tetragonal ZnMgO2 in P4/mmm was studied in G0W0 with the Bethe-Salpeter equation (from r²SCAN), where its G0W0-BSE energy of the first direct exciton equals 5.25 eV and its computed Eb of the optical-gap exciton equals 0.24 eV.